Sr substituting for Ba (next to 2 Ag and 10 Ga) in Ba2AgGa3 (Fmmm) (1 in 8) was studied in r2SCAN, where its lattice parameter along the a axis equals 9.055 angstrom, its unit-cell parameter b equals 9.698 angstrom, its length of lattice vector c equals 15.75 angstrom, its mean dopant–neighbour distance over the 12 closest atoms equals 3.513 angstrom and its change in cell volume per atom equals -1.461 %.
Within r2SCAN, BaMoO$_{6}$SrZn (F$\bar{4}$3m) is found to have a lattice parameter along the a axis of 8.023 angstrom, a density of 6.203 g/cc and an average distance from each atom to its closest neighbor of 2.119 angstrom.